Compound	Space group	Case	Theory	Remark	Result
Cd₄S₃Te₂Zn	#8	-	Stillinger-Weber (force field)	-	K_0 58 GPa
platinum(IV) sulfide (PtS₂)	#186	at T = 300 K	r2SCAN+rVV10	-	median speed of heat-carrying phonons along the highest-κ direction 2.5 km/s; median relaxation time of heat-carrying phonons along the highest-κ direction 62 ps
Pbam Ca2SnO4(010) on P42/mnm GeO2(110)	-	-	r2SCAN+rVV10	-	ideal work of separation 1.51 J/m2; minimum distance across the interface d_min 1.79 angstrom; interface dipole -2.98 eV
Hf₂Pt₃Rh₃	#47	-	r2SCAN meta-GGA	-	elastic shear modulus 130 GPa; Young modulus 332 GPa; Poisson ratio 0.28; volumetric mass density 16.8 g/cm3; bulk modulus (K) 249 GPa; Ranganathan–Ostoja-Starzewski anisotropy index 0.26
Ag₂RhS₆V₂	#2	-	r2SCAN meta-GGA	The state that began with all its spins parallel lies 96 meV per spin above this order in r2SCAN, which is far more than in the model. So its spins don't follow the model, and none of these values can be relied on	θ_CW 374 K
La3Pd2CuAl3	P-62m	-	r2SCAN meta-GGA	-	width of the hyperbolic frequency range 0.00 eV; mean interband ε″ (800–2500 nm) 37
Sr2ZnO2I2	C2/m	-	DFT (PBEsol)	-	G_Hill 17.19 GPa; Young's modulus (Voigt–Reuss–Hill average) 44.57 GPa; Poisson's ratio (Hill) 0.296; polycrystalline P-wave velocity 3.381 km/s; polycrystalline shear wave velocity 1.819 km/s
Br₆KNaTc	#163	-	r2SCAN+rVV10	-	calculated band gap E_g 1.97 eV
Cu0.875Ag0.125GaSe2	I-42d	random alloy	HSE06 hybrid DFT	-	calculated band-gap energy (incl. SOC) 1.30 eV; calculated band-gap bowing 0.30 eV
Co₃FeGa₄	#229	-	r2SCAN meta-GGA	-	formation energy per atom -0.13 eV atom⁻¹
1T-CCl₂Sc₂	-	-	r2SCAN+rVV10	-	average QTAIM atomic volume of Sc 9.6 Å^3; average QTAIM atomic volume of C 18.0 Å^3; average QTAIM atomic volume of Cl 26.5 Å^3
P₂S₄SrY₅	#164	-	DFT (PBEsol)	-	volumetric mass density 4.59 g/cm3; energy above the convex hull of competing phases 12 meV atom⁻¹; density of states at the Fermi level 0.32 per eV per atom
Ag₂CaO₁₂V₄	#125	-	r2SCAN meta-GGA	-	K_0 65 GPa
BiLa₃Rh	#63	-	r2SCAN+rVV10	-	ρλ product along the least favorable axis 30.3 ×10⁻¹⁶ Ω m²; spin polarization P of the electric current -6 %
Ca2NiRhSn4	Amm2	(100) surface, ending in Sn over CaRh	r2SCAN meta-GGA	-	electron work function 4.11 eV
ScHf4NbSi4	P4/m	-	r2SCAN meta-GGA	-	V_zz(Si) 1.90 ×10²¹ V/m²; η_Q(Si) 0.39
Ga₂In₂Mg₇	#12	-	r2SCAN meta-GGA	-	average QTAIM atomic volume of Mg 10.2 Å^3; average QTAIM atomic volume of In 38.1 Å^3; average QTAIM atomic volume of Ga 45.9 Å^3
AgAu₃Ta₄Zr₄	#107	-	EAM (force field)	doubtful: it relaxed to a cell whose proportions differ from the given one's by over 8%	volume 19.8 A^3/atom
Rb₄P₂S₆·6H₂O	#14	-	r2SCAN meta-GGA	-	band gap pressure coefficient 137 meV/GPa; calculated volume deformation potential of the band gap a_V -2.33 eV; calculated change in the smallest direct energy gap per unit volumetric strain -2.40 eV; bulk modulus (K) 17.0 GPa
Bi₂Na₅	#72	-	r2SCAN meta-GGA	-	formation energy per atom -0.44 eV atom⁻¹
InSiTe₃	#12	-	r2SCAN+rVV10	-	volume 31.7 A^3/atom
Bi₄FeS₇	#12	-	r2SCAN meta-GGA	-	mean energy of the filled sulfur 3p states measured from the valence band edge -3.16 eV
La₆Mg₂₃	#225	-	r2SCAN meta-GGA	-	DOS(E_F) 0.74 per eV per atom
ditin trioxide (Sn₂O₃)	#148	-	r2SCAN+rVV10	-	exfoliation energy per unit area 15.3 meV/Å^2